Within rigid-ion Morse (force field), LiNbO3-type ZnGeO3 is found to have a unit cell volume (hexagonal axes, 30 atoms) of 283.4 Å³.
Within DFT (PBEsol), CoIn6 [P4/mmm] is found to have a unit cell volume (7 atoms) of 158.3 Å³.
Ti3SBr6Cl [P3m1] was studied in r2SCAN+U+rVV10, where its unit cell volume (11 atoms) equals 286.3 Å³ and its volume per atom equals 26.03 Å³.
Within MACE-MPA-0 (machine-learned potential), the Hf-Pd-Co compound HfPd2Co [P4/mmm] is found to have a unit cell volume of 60.77 Å³, a number of atoms in the cell of 4 and a volume per atom of 15.19 Å³.
the Zr-Ag-Ga compound Zr2AgGa [Fm-3m] was studied in rMS-RPBEl, where its unit cell volume (16 atoms) equals 311.9 Å³ and its volume per atom equals 19.50 Å³.
Within DFT (PBEsol), ordered Mg0.5Cd0.5TiN2 [Pc] is found to have a unit cell volume (16 atoms) of 208.2 Å³.
Li2SrAg2Sb2 (lithium strontium silver antimonide) [R-3m] was studied in DFT (r2SCAN), where its unit cell volume (hexagonal axes) equals 487.6 Å³, its number of formula units Z equals 3 and its volume per atom equals 23.22 Å³.
Within DFT (r2SCAN), La6CrO12 (lanthanum chromium oxide) [R-3] is found to have a unit cell volume (hexagonal axes) of 891.5 Å³ and a number of formula units Z of 3.
B3Al2As4Sb [R3m] was studied in DFT (PBEsol), where its unit cell volume (hexagonal axes) equals 540.1 Å³ and its number of atoms in the cell equals 30.
CsRh48Te8 [P-42m] was studied in r2SCAN+rVV10, where its unit cell volume (57 atoms) equals 993.5 Å³.
HfTi2C2 (hafnium titanium carbide) [P63/mmc] was studied in MACE-MPA-0 (machine-learned potential), where its unit cell volume equals 136.1 Å³, its number of atoms in the cell equals 10 and its volume per atom equals 13.61 Å³.
Within DFT (r2SCAN), SrO2 [I4/mmm] is found to have a unit cell volume of 83.52 Å³ and a number of formula units Z of 2.